DFT results

Crystal & Space group & System & Theory & Remark & Pair interaction energy E_int (negative values indicate attraction) [eV] \\
\hline
Al13Ge2P10Sb5 & C2, monoclinic & far pair & SevenNet-l3i5 (machine-learned potential) & doubtful & 0.042 \\
Ru4Al7Sb & P1, triclinic & middle pair & CHGNet 0.3.0 (machine-learned potential) & doubtful: the cells may differ in a second way, such as a distortion that only some of them made, so their differences needn't come from the stated change & -0.041 \\
Sr9LaPd4In2 & P1, triclinic & close pair & vdW-DF-cx & doubtful: it includes the strain energy of another functional's geometry & 0.046 \\
Mg3Nb2O7F & Cm & far pair & DFT-HSE06 & doubtful: it includes the strain energy of another functional's geometry & 0.038 \\